DFT results

formula; symmetry; theory; remark; formation enthalpy [eV per atom]
CrRu5; P4/mmm; LAK; doubtful: it includes the strain energy of another functional's geometry; 0.25
β-Li3TaO4; -; r2SCAN meta-GGA; -; -2.71
BaZrIr; P4/nmm; HSE06 hybrid DFT; doubtful: it includes the strain energy of another functional's geometry; -0.53
Sc2Nb3VN6; P63/mcm; DFT (PBEsol); -; -1.61
MgLaPd2Ge2; P-3m1; SCAN; doubtful: it includes the strain energy of another functional's geometry; -0.91
ScZr5Al3; P63/mcm; r2SCAN meta-GGA; -; -0.38
Ta5Mn; P4/mmm; HSE06 hybrid DFT; -; 0.17
ordered In0.5Ga1.5Ge2O7; R-3m; MACE-MPA-0 (machine-learned potential); -; -1.70